According to optB88-vdW, the Sr-Au-Ag-Zn compound SrAu₂AgZn₂ (P3̄m1, no. 164) has a volume of the conventional unit cell of 127.1 Å³ and a number of atoms in the cell of 6.
At the r²SCAN level, the francium cesium hydride Fr₂CsH₃ (P3̄m1, no. 164) shows a cell volume (6 atoms) of 177.8 Å³.
At the GGA-PBE level, SrPbHfTiO₆ (I4̄, no. 82) shows a conventional cell volume (Z = 2) of 263.6 Å³ and a volume per atom of 13.18 Å³.
At the GGA-PBEsol level, β-PbO2 (P42/mnm) shows a unit cell volume (6 atoms) of 85.36 Å³.
According to GGA-PBEsol, Cu2SnO2 (C2/c) has a unit-cell volume (Z = 4) of 268.9 Å³ and a volume per atom of 13.45 Å³.
According to SevenNet-0 (machine-learned potential), the hafnium copper gallium carbide Hf₄CuGaC₂ (P6̄m2, no. 187) has a cell volume V of 129.9 Å³ and a number of atoms in the cell of 8.
At the SevenNet-l3i5 (machine-learned potential) level, Ga₃As₂Sb (Cm, no. 8) shows a unit cell volume (Z = 4) of 615.2 Å³ and a volume per atom of 25.64 Å³.
According to r2SCANh, ZnInAlGeN₄ (I4̄, no. 82) has a unit-cell volume of 191.2 Å³ and a number of formula units Z of 2.
According to GGA-PBE, ordered GaP₀.₆As₀.₄ (R3m, no. 160) has a unit cell volume (hexagonal axes, 30 atoms) of 658.9 Å³.
At the TPSSh level, the vanadium gallium fluoride VGaF₃ (Pm3̄m, no. 221) shows a conventional cell volume of 70.00 Å³, a number of atoms in the cell of 5 and a volume per atom of 14.00 Å³.
According to r2SCAN+rVV10, the platinum selenide PtSe (R3̄m, no. 166) has a unit-cell volume (hexagonal axes, Z = 6) of 235.8 Å³.
At the r2SCAN+SOC level, MoB (Pnma) shows a cell volume (8 atoms) of 82.71 Å³ and a volume per atom of 10.34 Å³.
At the PBE+U level, the Gd-Zr-Bi compound Gd₃ZrBi₅ (P6₃/mcm, no. 193) shows a unit-cell volume of 522.0 Å³ and a number of atoms in the cell of 18.
According to PBE+D3(BJ), PbSnAs2 (R3m) has a unit-cell volume (hexagonal axes) of 403.0 Å³ and a number of formula units Z of 3.
According to PBE+D3(BJ), MgZnBiSbN4 (I-4m2) has a unit cell volume of 197.8 Å³, a number of atoms in the cell of 16 and a volume per atom of 12.36 Å³.
According to r2SCAN+rVV10, TlInO2 (R-3m) has a unit cell volume (hexagonal axes, 12 atoms) of 183.8 Å³.